BaLu2S4 (Fd-3m) by hybrid DFT (HSE06) -> unit cell volume (56 atoms) 1615 Å³
monoclinic Ti2CPb (C2/m) by DFT (LDA) -> unit cell volume 120.3 Å³, number of atoms in the cell 8
tetragonal NdScAs (I4/mmm) by DFT (r2SCAN) (remark: doubtful: the cell isn't fully relaxed) -> unit cell volume (12 atoms) 293.0 Å³
antiperovskite Ti3InC by PET-MAD-S 1.6 (machine-learned potential) -> unit cell volume (Z = 1) 75.56 Å³, volume per atom 15.11 Å³
Al3PSb2 (Imm2) by PBEsol+D3 -> unit cell volume (12 atoms) 310.9 Å³, volume per atom 25.91 Å³
orthorhombic Mn6Rh5Al (Cmmm) by DFT (r2SCAN) -> unit cell volume 330.7 Å³, number of formula units Z 2
chalcopyrite lithium indium diselenide by HSEsol -> unit cell volume 408.3 Å³, number of formula units Z 4
orthorhombic Hf2Si3Bi2 (Pmmn) by r2SCAN+rVV10 -> unit cell volume (14 atoms) 287.1 Å³, volume per atom 20.51 Å³